Calculated properties

Calculations on Ni2PtGa3 (space group P6/mmm) with DFT-r2SCAN yield a magnetic moment of 0.00 μB/formula unit. Calculations on KNdSe2 (space group R-3m) with DFT-r2SCAN (remark: not the ground state; doubtful: the cell isn't fully relaxed) yield a magnetic moment of 3.0 μB/formula unit. With DFT-r2SCAN, we obtain for Y2Co5P2 (space group P4/mmm) (remark: another spin order may be lower) a magnetic moment of 1.26 μB/formula unit. With HISS, we obtain for RuTaO4 (space group P2/c) (remark: another spin order may be lower) a magnetic moment of 1.00 μB/formula unit. Calculations on CaThB2N4 (space group R32) with DFT-r2SCAN yield a magnetic moment of 0.00 μB/formula unit. Calculations on Zr6NiBi2 (space group P-62m) with DFT-r2SCAN yield a magnetic moment of 0.00 μB/formula unit. With rev-vdW-DF2, we obtain for TiMnSe4 (space group C2/m) a magnetic moment of 2.67 μB/formula unit. With DFT-r2SCAN, we obtain for InMo3N5 (space group Cm) a magnetic moment of 0.00 μB/formula unit. With DFT-r2SCAN, we obtain for Ca5Cd2 (space group Ibam) a magnetic moment of 0.00 μB/formula unit. With LAK, we obtain for ZrNbTi2O8 (space group C222) (remark: another spin order may be lower) a magnetic moment of 0.97 μB/formula unit. With DFT-r2SCAN, we obtain for MoZn5 (space group Immm) a magnetic moment of 0.00 μB/formula unit. With DFT-PBE, we obtain for LaSc2Al6 (space group I4_1/amd) a magnetic moment of 0.00 μB/formula unit. With r2SCAN+rVV10, we obtain for BGO (Bi4Ge3O12) (space group I-43d) a magnetic moment of 0.00 μB/formula unit. Calculations on NbCoB (space group I4/mmm) with DFT-r2SCAN yield a magnetic moment of 0.00 μB/formula unit. Calculations on Li2FeTeO6 (space group P1) with r2SCAN+U yield a magnetic moment of 0.00 μB/formula unit. With DFT-r2SCAN, we obtain for HfMn3Rh4 (space group Cmmm) a magnetic moment of 13.57 μB/formula unit. With DFT-r2SCAN, we obtain for ScTaS4 (space group P2) a magnetic moment of 0.00 μB/formula unit. Calculations on CsRbAt2 (space group I4_1/amd) with DFT-r2SCAN yield a magnetic moment of 0.00 μB/formula unit. Calculations on NiRhIr6 (space group P4/mmm) with DFT-r2SCAN yield a magnetic moment of 0.00 μB/formula unit. Calculations on LiBiSe2 (space group R-3m) with r2SCAN+rVV10 yield a magnetic moment of 0.00 μB/formula unit. Calculations on In2TeS4 (space group I4/m) with DFT-r2SCAN yield a magnetic moment of 0.00 μB/formula unit. Calculations on Fe5B2 (space group C2/c) with DFT-PBEsol yield a magnetic moment of 9.17 μB/formula unit. With DFT-r2SCAN, we obtain for Ca5Ge3O (space group I4/mcm) a magnetic moment of 0.00 μB/formula unit. Calculations on SrCrO2 (space group P4/mmm) with SCAN yield a magnetic moment of 0.00 μB/formula unit.